Computed values

the calcium scandium oxide Ca2ScO3 in Immm, orthorhombic was studied in r²SCAN, where its colour CIELAB (L*) equals 65, its colour CIELAB (a*) equals 20, its colour CIELAB (b*) equals 71 and its colour CIELAB (C*) equals 74. the strontium scandium oxide Sr2Sc2O5 in P4/mmm, tetragonal was studied in r2SCAN + spin-orbit coupling, where its r2SCAN gap with the coupling equals 2.48 eV.